Simulation summary

## ZrWTi2C4 [R-3m]
r2SCAN results
volume of the unit cell (hexagonal axes, Z = 3): 261.1 Å³

## FeBi3 [Pnma]
r2SCAN+rVV10 results
volume of the unit cell (16 atoms): 435.4 Å³

## ZnHf3N2 [P63/mmc]
r2SCAN results
volume of the unit cell (12 atoms): 169.9 Å³
volume per atom: 14.16 Å³

## AgGaP2Se5S [P1]
SevenNet-0+D3(BJ) (machine-learned potential) results
volume of the unit cell (10 atoms): 223.3 Å³

## Sr2MgCu [Cmmm]
HSE06 results
volume of the unit cell: 259.1 Å³
number of formula units Z: 2

## Fe2P-type Mn2P [P-62m]
r2SCAN results
volume of the unit cell (9 atoms): 112.0 Å³
volume per atom: 12.45 Å³

## ScInAl2N4 [Cm]
HSE12s results
volume of the unit cell: 160.7 Å³
number of atoms in the cell: 16

## Nd3InC [Pm-3m]
r2SCAN results
volume of the unit cell (Z = 1): 135.2 Å³

## Ba2LaAuO6 [Fm-3m]
PBEsol results
volume of the unit cell: 622.4 Å³
number of formula units Z: 4

## VRuCoPd [Pmmm]
r2SCAN results
volume of the unit cell (Z = 1): 50.90 Å³
volume per atom: 12.72 Å³

## CaSrHfSnO6 [Pmmm]
r2SCAN+rVV10 results
volume of the unit cell (10 atoms): 133.7 Å³

## LaAgO3 [Ama2]
r2SCAN results
volume of the unit cell (Z = 4): 300.2 Å³

## Zr2HgI2Br2 [C2/m]
r2SCAN results
volume of the unit cell: 467.6 Å³
number of atoms in the cell: 14

## Mg3SnO [Pm-3m]
LDA results
volume of the unit cell (Z = 1): 80.70 Å³

## PbF4 [I4/mmm]
LDA results
volume of the unit cell: 132.0 Å³
number of formula units Z: 2
volume per atom: 13.20 Å³

## low cristobalite (SiO2)
PBE results
volume of the unit cell (Z = 4): 186.4 Å³

## NaAlBiH [P63mc]
r2SCAN results
volume of the unit cell: 188.4 Å³
number of atoms in the cell: 8

## ScOF [Pbcm]
HSE06 results
volume of the unit cell: 137.9 Å³
number of formula units Z: 4

## Li2CuSn [F-43m]
PET-OMat-S (machine-learned potential) results
volume of the unit cell: 249.3 Å³
number of atoms in the cell: 16

## LaGeSn [I-4m2]
MACE-MPA-0 (machine-learned potential) results
volume of the unit cell: 330.7 Å³
number of formula units Z: 4

## YLu2Sc3Pd6 [Immm]
HSE12s results
volume of the unit cell (Z = 2): 467.4 Å³

## Ga4Ge3O12 [C2/m]
HSE06 results
volume of the unit cell: 388.4 Å³
number of formula units Z: 2

## AgNiCl3 [R3c]
r2SCAN results
volume of the unit cell (hexagonal axes): 592.5 Å³
number of formula units Z: 6

## Pb6Te3SeS2 [Pmmm]
HISS results
volume of the unit cell: 369.8 Å³
number of formula units Z: 1
volume per atom: 30.81 Å³

## orthorhombic ZnGeN2
PET-OMAD-S (machine-learned potential) results
volume of the unit cell: 181.1 Å³
number of formula units Z: 4

## LaTiO2N [P21]
r2SCAN results
volume of the unit cell (20 atoms): 246.2 Å³

## MgPtSi2 [P21/m]
r2SCAN results
volume of the unit cell (8 atoms): 133.4 Å³

## TiTa2NiAl8 [Fmmm]
r2SCAN results
volume of the unit cell: 1466 Å³
number of atoms in the cell: 96

## HfTi5Zr2O2 [I4/mmm]
MACE-MPA-0 (machine-learned potential) results
volume of the unit cell: 315.5 Å³
number of atoms in the cell: 20

## AlN [F-43m]
WC results
volume of the unit cell (8 atoms): 84.47 Å³

## Rh2Mg2Sn [P-3m1]
PBEsol results
volume of the unit cell (Z = 1): 91.03 Å³

## ordered Ta0.5Nb0.5N [P-6]
PET-OMat-S (machine-learned potential) results
volume of the unit cell: 139.5 Å³
number of atoms in the cell: 12